Computed values

[G0W0+BSE] Mg1 Se1 (space group P42/mnm), (100) biaxial strain, ε = +0.8%: refractive index at 589 nm with excitons = 2.193; vs experiment: unstrained Mg1 Se1 (rock salt, Fm-3m): refractive index 2.44 (at 589 nm)
[r2SCAN meta-GGA] O12 U1 Y6 (space group R-3): mean on site force constant (Y) = 233 N/m, mean on site force constant (U) = 663 N/m, mean on site force constant (O) = 170 N/m
[r2SCAN+U] Co1 Ge1 Mg1 O4 (space group Imma): mean Bader charge (Mg) = 1.75 e, mean Bader charge (Co) = 1.37 e, mean Bader charge (Ge) = 2.49 e, mean Bader charge (O) = -1.40 e
[r2SCAN+rVV10] C7H9ClO3 (space group P21): hole mass (along b) = 14 m_e
[r2SCAN meta-GGA] Ca2 Mn1 N4 Tc1 (space group Pmmn): distance to the next valence band of its spin = 0.74 eV
[r2SCAN meta-GGA] InGaZnO4 (space group P2/m), Mg on Zn's site next to N on O's site, an ordered alloy: binding energy (positive if they attract) (Mg_Zn(0) + N_O(0) → Mg_Zn–N_O(0)) = -0.19 eV, binding energy (positive if they attract) (Mg_Zn(0) + N_O(-1) → Mg_Zn–N_O(-1)) = -0.09 eV
[r2SCAN+rVV10] ScInSb2 (space group C2221): volume = 25 Å³/atom
[r2SCAN+U] Ba2 Cr1 Lu1 O6 (space group Fm-3m): energy of formation = -2.9 eV/atom
[r2SCAN meta-GGA] Ag2GeS3 (space group Cc) (remark: signs depend on the cell's orientation): Pockels coefficient (r11) = 4.99 pm/V, Pockels coefficient (r62) = -4.97 pm/V, Pockels coefficient (r21) = -4.93 pm/V, Pockels coefficient (r42) = 4.32 pm/V, Pockels coefficient (r23) = 3.57 pm/V, Pockels coefficient (r51) = 3.21 pm/V
[r2SCAN with HSE06 band edges] ilmenite-type MgSiO3, Yb-for-Mg substitution (Yb_Mg): unpaired electrons (charge +2) = 2, unpaired electrons (charge +1) = 1, unpaired electrons (charge 0) = 0.00
[r2SCAN meta-GGA] Fe2 P2 Zr1 (space group P-3m1): permittivity at 633 nm (ε1) = 2.0, permittivity at 633 nm (ε2) = 15
[r2SCAN+rVV10] F1 H6 N2 Tl1 (space group C2/c): electron density of states mass = 1.2 m_e, effective density of conduction states at 300 K = 3.3e+19 per cm³, distance to the next conduction band = 1.12 eV, hole mass = 1.4 m_e, hole density of states mass = 2.7 m_e, effective density of valence states at 300 K = 1.1e+20 per cm³
[r2SCAN+rVV10 with HSE06 band edges] Ba1 Te1 (space group P63/mmc), Sb-for-Te substitution (Sb_Te): zero phonon line (electron capture at charge 0) = 1.16 eV, relaxation energy (electron capture at charge 0) = 0.27 eV, mean phonon energy (electron capture at charge 0) = 13 meV, lower bound on the Huang Rhys factor (electron capture at charge 0) = 21.1, classical barrier to nonradiative capture (electron capture at charge 0) = 0.71 eV, emission peak if radiative (electron capture at charge 0) = 0.89 eV
[r2SCAN meta-GGA] Al1 Mg3 Pd3 (space group R-3m): resistivity times mean free path along worst axis = 12.7 ×10⁻¹⁶ Ω m²
[r2SCAN meta-GGA] Cd2InPaO6 (space group R3): volume = 14 Å³/atom
[r2SCAN meta-GGA] In2 La3 Ru2 (space group Pnma): electrons per atom (filled shells, La 5d) = 2.2, band centre from the Fermi level (filled shells, La 5d) = -1.97 eV, electrons per atom (filled shells, La 4f) = 0.2, band centre from the Fermi level (filled shells, La 4f) = -1.49 eV, electrons per atom (filled shells, Ru 4d) = 7.4, band centre from the Fermi level (filled shells, Ru 4d) = -1.84 eV